Computed values

Crystal	Functional	Remark	Vibrational contribution to the entropy at room temperature [k_B per atom]	Zero-point vibrational energy [meV atom⁻¹]
melt-quenched amorphous 73.7GeO2-17Nb2O5-9.4TiO2 (mol%)	r²SCAN+rVV10	a learned potential made the glass; the cells have voids	2.32	76.8
melt-quenched amorphous 56.8ZrO2-18.3Al2O3-24.9HfO2 (mol%)	r²SCAN+rVV10	a learned potential made the glass	2.12	74.3
melt-quenched amorphous Ge29Se71	r²SCAN+rVV10	a learned potential made the glass	4.81	28.8
melt-quenched amorphous C (ρ = 2.3 g/cm³)	r²SCAN+rVV10	a learned potential made the glass	0.687	162